DFT results

Calculations on InK3S8U3 (space group #166) with r²SCAN+rVV10 yield a total magnetization of 7.79 μB per formula unit.
Calculations on Ge2MnO6 (space group #136) with HSE06 (remark: the magnetic order is undecided) yield a total magnetization of 0.00 μB per formula unit.
Calculations on AlCo2Mo (space group #225) with PBEsol+SOC yield a total magnetization of 2.57 μB per formula unit.
Calculations on Ir3Mo (space group #59) with r2SCAN yield a total magnetization of 0.00 μB per formula unit.
With HSE06, we obtain for LaNiO2 (space group #123) (remark: other calculations of this phase find no net moment) a total magnetization of 0.97 μB per formula unit.
With r²SCANh, we obtain for BaV4O9 (space group P4/n) a total magnetization of 0.00 μB per formula unit.
Calculations on BaKSi2Te8TlZn2 (space group #16) with HSE06 yield a total magnetization of 0.00 μB per formula unit.
With r2SCAN, we obtain for LaO6TaTi (space group #33) a total magnetization of 0.00 μB per formula unit.
Calculations on CoGaSc2 (space group #123) with r2SCAN yield a total magnetization of 0.00 μB per formula unit.
With r2SCAN, we obtain for Ca2F5H2La (space group #44) a total magnetization of 0.00 μB per formula unit.
Calculations on GeNiV (space group #62) with r2SCAN yield a total magnetization of 0.00 μB per formula unit.
Calculations on Ba3Lu2H2O5 (space group P4/nmm) with HSEsol yield a total magnetization of 0.00 μB per formula unit.
Calculations on AgBiBr2Se (space group #36) with HSE06+D3 yield a total magnetization of 0.00 μB per formula unit.
With r2SCAN, we obtain for CaCu4Pt (space group #187) a total magnetization of 0.00 μB per formula unit.
Calculations on 1T-chromium diselenide with PBEsol yield a total magnetization of 2.23 μB per formula unit.
With r2SCAN, we obtain for GdCu3O3 (space group P63/mmc) a total magnetization of 0.69 μB per formula unit.
Calculations on NiSO3·6H2O (space group #146) with r²SCAN+U+rVV10 yield a total magnetization of 2.00 μB per formula unit.
Calculations on MnSn2Y6 (space group #189) with r2SCAN yield a total magnetization of 0.01 μB per formula unit.
With r2SCAN, we obtain for CsNiPd14BS2 (space group P1) (remark: the magnetic order is undecided) a total magnetization of 2.38 μB per formula unit.
With r²SCAN+U, we obtain for CrGe2O6 (space group P42/mnm) (remark: the magnetic order is undecided) a total magnetization of 0.00 μB per formula unit.
With r²SCAN+rVV10, we obtain for BeFeF4 (space group Cmcm) (remark: the magnetic order is undecided) a total magnetization of 4.00 μB per formula unit.
Calculations on AsCa2Rh2 (space group #43) with r2SCAN yield a total magnetization of 0.00 μB per formula unit.
With r²SCAN+rVV10, we obtain for CdLi2Si (space group #194) a total magnetization of 0.00 μB per formula unit.
Calculations on Br2Cl4Cs2Ru (space group #139) with HSE12s (remark: other calculations of this phase find no net moment) yield a total magnetization of 2.00 μB per formula unit.
Calculations on HfMnZn (space group #107) with r2SCAN (remark: doubtful: it relaxed to a cell whose proportions differ from the given one's by over 8%) yield a total magnetization of 0.00 μB per formula unit.
Calculations on alpha-yttrium trialuminide with r2SCAN yield a total magnetization of 0.00 μB per formula unit.
Calculations on Fe2Si2U (space group #139) with LDA yield a total magnetization of 0.00 μB per formula unit.
With r²SCAN+rVV10, we obtain for K5Pa3Se8 (space group #166) a total magnetization of 0.00 μB per formula unit.
Calculations on LiMg2Zn3 (space group #194) with r2SCAN yield a total magnetization of 0.00 μB per formula unit.
With WC, we obtain for Fe2Pt3PdNi2 (space group Pmm2) (remark: another spin order may be lower) a total magnetization of 9.27 μB per formula unit.
Calculations on AlCsP2Zn (space group #119) with r2SCAN yield a total magnetization of 0.00 μB per formula unit.
Calculations on CoGa2 (space group #123) with r2SCAN (remark: the magnetic order is undecided) yield a total magnetization of 0.07 μB per formula unit.